Calculated properties

* Sc₉Zr₄In₁₁ (Cmmm, No. 65): DFT (r2SCAN) Vzz(Zr) 2.20 ×10²¹ V/m², asymmetry parameter of the electric field gradient at Zr 0.12, magnitude of the Zr quadrupole coupling constant 9.37 MHz, highest zero-field quadrupole resonance frequency of the Zr nuclei 2.80 MHz
* HT-TiPtGe: DFT (r2SCAN) Vzz(Ti) -1.61 ×10²¹ V/m², asymmetry parameter of the electric field gradient at Ti 0.14, magnitude of the Ti quadrupole coupling constant 9.62 MHz, highest zero-field quadrupole resonance frequency of the Ti nuclei 2.06 MHz, Vzz(Ge) 2.91 ×10²¹ V/m², asymmetry parameter of the electric field gradient at Ge 0.43
* CHCuN₇ (P2₁2₁2₁, No. 19): r²SCAN+rVV10 Vzz(H) 2.89 ×10²¹ V/m², asymmetry parameter of the electric field gradient at H 0.08, magnitude of the H quadrupole coupling constant 0.200 MHz, highest zero-field quadrupole resonance frequency of the H nuclei 0.154 MHz
* KFePdF₆ (P312, No. 149): r²SCAN+U Vzz(K) -0.99 ×10²¹ V/m², asymmetry parameter of the electric field gradient at K 0.00, magnitude of the K quadrupole coupling constant 1.44 MHz, highest zero-field quadrupole resonance frequency of the K nuclei 0.720 MHz, Vzz(Fe) 1.43 ×10²¹ V/m², asymmetry parameter of the electric field gradient at Fe 0.00
* Ti₂PdAl (P4/mmm, No. 123): DFT (r2SCAN) Vzz(Ti) 0.22 ×10²¹ V/m², asymmetry parameter of the electric field gradient at Ti 0.14, magnitude of the Ti quadrupole coupling constant 1.29 MHz, highest zero-field quadrupole resonance frequency of the Ti nuclei 0.276 MHz, Vzz(Pd) -6.71 ×10²¹ V/m², asymmetry parameter of the electric field gradient at Pd 0.00
* MoMnIr6 (P4/mmm): DFT (r2SCAN) Vzz(Mo) -1.26 ×10²¹ V/m², asymmetry parameter of the electric field gradient at Mo 0.00, magnitude of the Mo quadrupole coupling constant 0.671 MHz, highest zero-field quadrupole resonance frequency of the Mo nuclei 0.201 MHz, Vzz(Mn) -1.08 ×10²¹ V/m², asymmetry parameter of the electric field gradient at Mn 0.00
* Y₂CuAu₃Ga₄ (P-4m2, No. 115): DFT (r2SCAN) Vzz(Y) 3.63 ×10²¹ V/m², asymmetry parameter of the electric field gradient at Y 0.09, Vzz(Cu) -0.46 ×10²¹ V/m², asymmetry parameter of the electric field gradient at Cu 0.00, magnitude of the Cu quadrupole coupling constant 2.44 MHz, highest zero-field quadrupole resonance frequency of the Cu nuclei 1.22 MHz
* LaMgSi (C2/m): DFT (r2SCAN) Vzz(La) 5.11 ×10²¹ V/m², asymmetry parameter of the electric field gradient at La 0.51, magnitude of the La quadrupole coupling constant 25.4 MHz, highest zero-field quadrupole resonance frequency of the La nuclei 5.30 MHz, Vzz(Mg) -0.44 ×10²¹ V/m², asymmetry parameter of the electric field gradient at Mg 0.65
* GaTaF₆ (Fm-3m, No. 225): DFT (r2SCAN) Vzz(Ga) 0.00 ×10²¹ V/m², Vzz(Ta) 0.00 ×10²¹ V/m², Vzz(F) 5.08 ×10²¹ V/m², asymmetry parameter of the electric field gradient at F 0.00
* Nb₂Rh₉Ga (P4/mmm, No. 123): DFT (r2SCAN) Vzz(Ga) 0.82 ×10²¹ V/m², asymmetry parameter of the electric field gradient at Ga 0.00, magnitude of the Ga quadrupole coupling constant 3.39 MHz, highest zero-field quadrupole resonance frequency of the Ga nuclei 1.69 MHz
* NiIrCu (Cmcm, No. 63): DFT (r2SCAN) Vzz(Ni) -2.14 ×10²¹ V/m², asymmetry parameter of the electric field gradient at Ni 0.52, magnitude of the Ni quadrupole coupling constant 8.39 MHz, highest zero-field quadrupole resonance frequency of the Ni nuclei 4.38 MHz, Vzz(Cu) 1.06 ×10²¹ V/m²
* Ni₈Zn (I4/mmm, No. 139): DFT (r2SCAN) Vzz(Zn) 0.02 ×10²¹ V/m²